amorphous In89W11 oxide by r2SCAN+rVV10 (remark: a learned potential made the glass) => mass density (ρ) 6.99 g/cm3
zirconium tantalum oxide glass (Zr0.54Ta0.46O2.23) by r2SCAN+rVV10 (remark: a learned potential made the glass) => mass density (ρ) 6.682 g/cm3, elastic modulus (E) 120.280 GPa, mean cation coordination number 6.219, average distance between bonded atoms 2.069 Å, formation energy per atom (E_form) -3.347 eV atom⁻¹